Within r²SCAN, Mg4HfPd5 in P4/mmm is found to have a formation energy of -0.71 eV per atom.
Hf$_{2}$NiS$_{4}$ in Cm, monoclinic (at 300 K) was studied in r²SCAN, where its frequency at which the normalised accumulated lattice thermal conductivity reaches 50% equals 43 cm⁻¹ and its frequency at which the normalised accumulated lattice thermal conductivity reaches 90% equals 97 cm⁻¹.
Within r²SCAN, EuBCO (Ba$_{2}$Cu$_{3}$EuO$_{7}$) is found to have a worst-axis resistivity scaling figure of merit ρ$_{0}$ × λ of 817 ×10⁻¹⁶ Ω m².
Within a fit to the RPA's screening (on r2SCAN's bands), C$_{2}$Na$_{2}$O$_{4}$ in P2$_{1}$/c, monoclinic is found to have an inverse screening radius of 1.41 Å⁻¹.
Au$_{4}$La$_{2}$MgSi$_{3}$ in P$\bar{4}$m2, tetragonal was studied in r²SCAN, where its real part of the dielectric constant at a wavelength of 633 nm equals 5.2 and its imaginary part of the dielectric function at 633 nm equals 16.
Within GGA-PBEsol, a (100)-oriented surface of OSc$_{6}$Zr$_{2}$ in C2/m, monoclinic (5.8 Å film) is found to have a surface energy of 1.47 J/m^2.
Al$_{3}$La$_{2}$Zn$_{5}$ in P$\bar{4}$m2, tetragonal was studied in GGA-PBEsol (remark: without LO-TO splitting), where its ω$_{max}$(Γ) equals 335 cm⁻¹.
Within r²SCAN, Si$_{2}$Ti$_{3}$ in P4/mbm, tetragonal is found to have an a-axis resistivity at 300 K of 40 μΩ cm and a resistivity parallel to c at 300 K of 21 μΩ cm.
Within HSE06, Ga3AsSb2 in P3m1 (remark: doubtful: it includes the strain energy of another functional's geometry) is found to have a formation energy of -0.29 eV per atom.
Within HSE06, a (001)-oriented surface of AlMo$_{4}$S$_{8}$ in I$\bar{4}$m2, tetragonal (4.8 Å film) is found to have a surface ionization energy of 5.42 eV.
LuMo$_{5}$ in P4/mmm, tetragonal was studied in LDA, where its calculated energy gap equals 0.00 eV.
Cs$_{2}$MnO$_{7}$P$_{2}$ in Pnma, orthorhombic was studied in r2SCAN+U, where its E above hull equals 0.0 meV per atom and its mass density equals 3.76 g/cm3. In experiments on it, the density is 3.775 g/cm³ (calculated from X-ray cell).
MoSSe on ZrSeS was studied in r2SCAN+rVV10 with HSE06 band edges (remark: this method failed a lab check: barrier for holes), where its valence band offset (ZrSeS relative to MoSSe) equals -0.623 eV.
Within r²SCAN, Ir2VAl in P4/mmm is found to have a largest sphere-integrated spin magnetisation of 0.77 Bohr magnetons.
Within MACE-MPA-0 (machine-learned potential), Co$_{2}$GeSnZn$_{2}$ in Cm, monoclinic (2 + 2 superlattice) is found to have an arithmetic mean of the Voigt and Reuss shear moduli of 52.91 GPa, an isotropic Young's modulus in the Voigt–Reuss–Hill (VRH) scheme of 134.9 GPa, a VRH Poisson's ratio of 0.275, a speed of sound (longitudinal, polycrystalline) of 4.720 km/s, a shear sound speed (polycrystalline) of 2.629 km/s and an elastic Debye temperature θ$_{D}$ of 346.6 K.
Within HSE06, K2Ca2PoO6 in C2/m is found to have a calculated energy gap of 3.21 eV.